Simulation summary

r2SCAN+U and HSE06 predicts that Zn2V3O8 [P1] (remark: signs depend on the cell's orientation) has a piezoelectric stress coefficient e11 of -2.29 C m⁻², a piezoelectric stress coefficient e12 of -0.59 C m⁻², a piezoelectric stress coefficient e13 of -0.65 C m⁻², a piezoelectric stress coefficient e14 of 0.19 C m⁻², a piezoelectric stress coefficient e15 of 0.75 C m⁻² and a piezoelectric stress coefficient e16 of 0.21 C m⁻².
r2SCAN+rVV10 and r2SCAN predicts that BaSrMgAsP [Cmc21] (remark: signs depend on the cell's orientation) has a piezoelectric stress coefficient e15 of 0.03 C m⁻², a piezoelectric stress coefficient e24 of 0.32 C m⁻², a piezoelectric stress coefficient e31 of -0.09 C m⁻², a piezoelectric stress coefficient e32 of 0.45 C m⁻² and a piezoelectric stress coefficient e33 of -0.48 C m⁻².
r2SCAN+rVV10 and r2SCAN gives BaLa₂Ge₂S₈ [Cc, monoclinic] (remark: signs depend on the cell's orientation) a piezoelectric stress coefficient e11 of 0.07 C m⁻², a piezoelectric stress coefficient e12 of -0.04 C m⁻², a piezoelectric stress coefficient e13 of -0.01 C m⁻², a piezoelectric stress coefficient e15 of -0.13 C m⁻², a piezoelectric stress coefficient e24 of 0.15 C m⁻² and a piezoelectric stress coefficient e26 of 0.08 C m⁻².
r2SCAN+U and HSE06 gives NiRhNbO₆ [P4₂nm, tetragonal] (remark: signs depend on the cell's orientation) a piezoelectric stress coefficient e15 of -0.22 C m⁻², a piezoelectric stress coefficient e31 of 1.78 C m⁻² and a piezoelectric stress coefficient e33 of -1.01 C m⁻².
r2SCAN meta-GGA gives Na₂ZnSi₂O₆ [Fdd2, orthorhombic] (remark: signs depend on the cell's orientation) a piezoelectric stress coefficient e15 of -0.29 C m⁻², a piezoelectric stress coefficient e24 of 0.43 C m⁻², a piezoelectric stress coefficient e31 of -0.30 C m⁻², a piezoelectric stress coefficient e32 of 0.96 C m⁻² and a piezoelectric stress coefficient e33 of 0.28 C m⁻².
r2SCAN meta-GGA gives Rb₂Li₅B₇O₁₄ [Ama2, orthorhombic] (remark: signs depend on the cell's orientation) a piezoelectric stress coefficient e15 of -0.12 C m⁻², a piezoelectric stress coefficient e24 of -0.01 C m⁻², a piezoelectric stress coefficient e31 of -0.06 C m⁻², a piezoelectric stress coefficient e32 of -0.08 C m⁻² and a piezoelectric stress coefficient e33 of 0.51 C m⁻².
r2SCAN+U and HSE06 gives CaLaFeTiO₆ [Pc, monoclinic] (remark: signs depend on the cell's orientation) a piezoelectric stress coefficient e31 of -0.01 C m⁻², a piezoelectric stress coefficient e32 of 0.02 C m⁻², a piezoelectric stress coefficient e33 of 0.25 C m⁻² and a piezoelectric stress coefficient e35 of -0.05 C m⁻².
r2SCAN+rVV10 and r2SCAN predicts that HgCd₂Se₃ [Cc, monoclinic] (remark: signs depend on the cell's orientation) has a piezoelectric stress coefficient e31 of 0.15 C m⁻², a piezoelectric stress coefficient e32 of 0.16 C m⁻², a piezoelectric stress coefficient e33 of -0.31 C m⁻² and a piezoelectric stress coefficient e35 of 0.00 C m⁻².
r2SCAN meta-GGA predicts that TiRuIrAl [F4̄3m, cubic] (remark: signs depend on the cell's orientation) has a piezoelectric stress coefficient e14 of -0.47 C m⁻².
r2SCAN+rVV10 and r2SCAN predicts that Hg₂Cd₃SeS₄ [I4̄m2, tetragonal] (remark: signs depend on the cell's orientation) has a piezoelectric stress coefficient e15 of -0.34 C m⁻² and a piezoelectric stress coefficient e31 of -0.39 C m⁻².
r2SCAN meta-GGA gives ScIn₂AlO₆ [R3, rhombohedral] (remark: signs depend on the cell's orientation) a piezoelectric stress coefficient e11 of -0.01 C m⁻², a piezoelectric stress coefficient e14 of -0.09 C m⁻², a piezoelectric stress coefficient e15 of -0.28 C m⁻², a piezoelectric stress coefficient e22 of -0.02 C m⁻², a piezoelectric stress coefficient e31 of -0.37 C m⁻² and a piezoelectric stress coefficient e33 of -1.55 C m⁻².
r2SCAN+rVV10 and r2SCAN predicts that ZnBeTe2 [Cm] (remark: signs depend on the cell's orientation) has a piezoelectric stress coefficient e31 of -0.05 C m⁻², a piezoelectric stress coefficient e32 of 0.07 C m⁻², a piezoelectric stress coefficient e33 of -0.05 C m⁻² and a piezoelectric stress coefficient e35 of 0.06 C m⁻².
r2SCAN+rVV10 and r2SCAN predicts that CdZnTeSe [Cc, monoclinic] (remark: signs depend on the cell's orientation) has a piezoelectric stress coefficient e31 of -0.07 C m⁻², a piezoelectric stress coefficient e32 of 0.08 C m⁻², a piezoelectric stress coefficient e33 of 0.00 C m⁻² and a piezoelectric stress coefficient e35 of 0.02 C m⁻².
r2SCAN meta-GGA predicts that SrCaMo₂O₈ [I4̄m2, tetragonal] (remark: signs depend on the cell's orientation) has a piezoelectric stress coefficient e15 of 0.06 C m⁻² and a piezoelectric stress coefficient e31 of -0.05 C m⁻².
r2SCAN+rVV10 and r2SCAN gives Mg₃Te₂Se [Cc, monoclinic] (remark: signs depend on the cell's orientation) a piezoelectric stress coefficient e11 of 0.14 C m⁻², a piezoelectric stress coefficient e12 of -0.15 C m⁻², a piezoelectric stress coefficient e13 of -0.01 C m⁻², a piezoelectric stress coefficient e15 of 0.10 C m⁻², a piezoelectric stress coefficient e24 of 0.11 C m⁻² and a piezoelectric stress coefficient e26 of -0.15 C m⁻².
r2SCAN meta-GGA gives ZnAlON [Pmc2₁, orthorhombic] (remark: signs depend on the cell's orientation) a piezoelectric stress coefficient e15 of 0.36 C m⁻², a piezoelectric stress coefficient e24 of 0.23 C m⁻², a piezoelectric stress coefficient e31 of 0.92 C m⁻², a piezoelectric stress coefficient e32 of 0.70 C m⁻² and a piezoelectric stress coefficient e33 of -0.38 C m⁻².
r2SCAN+U and PBEsol+U gives Ce3BeCrS7 [P63] (remark: signs depend on the cell's orientation) a piezoelectric stress coefficient e14 of -0.09 C m⁻², a piezoelectric stress coefficient e15 of 0.17 C m⁻², a piezoelectric stress coefficient e31 of -0.05 C m⁻² and a piezoelectric stress coefficient e33 of -1.21 C m⁻².
r2SCAN meta-GGA gives LaNb₃O₉ [C2, monoclinic] (remark: signs depend on the cell's orientation) a piezoelectric stress coefficient e14 of 1.98 C m⁻², a piezoelectric stress coefficient e16 of 7.96 C m⁻², a piezoelectric stress coefficient e21 of 0.26 C m⁻², a piezoelectric stress coefficient e22 of 5.66 C m⁻², a piezoelectric stress coefficient e23 of 3.69 C m⁻² and a piezoelectric stress coefficient e25 of 1.47 C m⁻².
r2SCAN+U and HSE06 predicts that NiAlW₂O₈ [P1, triclinic] (remark: signs depend on the cell's orientation) has a piezoelectric stress coefficient e31 of 0.21 C m⁻², a piezoelectric stress coefficient e32 of 0.32 C m⁻², a piezoelectric stress coefficient e33 of 0.17 C m⁻², a piezoelectric stress coefficient e34 of -0.74 C m⁻², a piezoelectric stress coefficient e35 of 0.07 C m⁻² and a piezoelectric stress coefficient e36 of -0.05 C m⁻².
r2SCAN meta-GGA gives half-Heusler YAuSn (remark: signs depend on the cell's orientation) a piezoelectric stress coefficient e14 of 0.39 C m⁻².
r2SCAN+rVV10 and r2SCAN predicts that Cd₂Zn₂TeSe₃ [C2, monoclinic] (remark: signs depend on the cell's orientation) has a piezoelectric stress coefficient e14 of -0.06 C m⁻², a piezoelectric stress coefficient e16 of 0.11 C m⁻², a piezoelectric stress coefficient e21 of 0.12 C m⁻², a piezoelectric stress coefficient e22 of 0.02 C m⁻², a piezoelectric stress coefficient e23 of -0.09 C m⁻² and a piezoelectric stress coefficient e25 of -0.07 C m⁻².
r2SCAN+U and HSE06 predicts that BaFe₂O₄ [Cmc2₁, orthorhombic] (remark: signs depend on the cell's orientation) has a piezoelectric stress coefficient e15 of -0.01 C m⁻², a piezoelectric stress coefficient e24 of 0.01 C m⁻², a piezoelectric stress coefficient e31 of 0.06 C m⁻², a piezoelectric stress coefficient e32 of -0.07 C m⁻² and a piezoelectric stress coefficient e33 of 0.67 C m⁻².
r2SCAN meta-GGA gives Ba4Ti11O26 [P1] (remark: signs depend on the cell's orientation) a piezoelectric stress coefficient e31 of -0.12 C m⁻², a piezoelectric stress coefficient e32 of -0.59 C m⁻², a piezoelectric stress coefficient e33 of -0.87 C m⁻², a piezoelectric stress coefficient e34 of -0.23 C m⁻², a piezoelectric stress coefficient e35 of 0.01 C m⁻² and a piezoelectric stress coefficient e36 of 0.06 C m⁻².